Computed values

With DFT-LDA, we obtain for yttrium selenide (Y2Se3) (space group C2/c) a CBM effective mass of 0.30 m_0.

Calculations on a P-on-As antisite in CuPt-ordered Ga2AsP (growth conditions most conducive to defect formation) with r2SCAN with HSE06 band edges yield a formation energy for EF in the middle of the band gap of 0.12 eV.

With DFT (r2SCAN), we obtain for the Ru-Rh-Pt compound RuRh2Pt6 (space group C2/m) a main component Vzz of the EFG tensor at Ru of 0.97 ×10²¹ V/m², an asymmetry parameter η of the Ru EFG tensor of 0.94, a Ru quadrupolar coupling magnitude of 10.8 MHz, a frequency of the uppermost Ru NQR line of 2.90 MHz, a main component Vzz of the EFG tensor at Rh of 1.38 ×10²¹ V/m² and an asymmetry parameter η of the Rh EFG tensor of 0.50.

Calculations on yttrium copper fluoride (YCuF5) (space group C2/c) (at 300 kelvin) with DFT (r2SCAN) yield a frequency ω at which the normalized cumulative κL of 100 nm grains reaches 50% of 76 1/cm and a frequency ω at which the normalized cumulative κL of 100 nm grains reaches 90% of 311 1/cm.